DFT results

hybrid DFT (HSE06) gives tetragonal BeMgZn<sub>2</sub>Te<sub>4</sub> in #111 a calculated lowest direct band-gap energy E<sub>dir</sub> of 2.584 eV.

r2SCAN+rVV10 with HSE06 band edges predicts that Ni at the W position (Ni<sub>W</sub>) in 2H-tungsten disulfide (Δμ at the growth limit of lowest defect ΔH<sub>f</sub>) has an energy of defect formation with the Fermi level at the gap centre of 2.78 eV.

DFT (r2SCAN) gives HfZr3Fe4 in P4/mmm a principal component of the electric field gradient at the hafnium site of 4.93 ×10²¹ V/m², a (V<sub>xx</sub> − V<sub>yy</sub>)/V<sub>zz</sub> at the Hf site of 0.00, a Hf quadrupolar coupling constant C<sub>Q</sub> (absolute value) of 402 MHz and a Hf NQR frequency ν<sub>NQR</sub> (highest line) of 86.1 MHz.

r2SCAN+U predicts that a randomly substituted solid solution of BiFe<sub>0.625</sub>Al<sub>0.375</sub>O<sub>3</sub> in #161 has a formation energy of -1.8 eV/atom.